At the r2SCAN+U level, Mn3MgO4 [P-43m, #215] shows a computed band gap of 1.3 eV.
At the HSE06 level, VLiO2F2 [P21/c, #14] shows a computed band gap of 3.7 eV.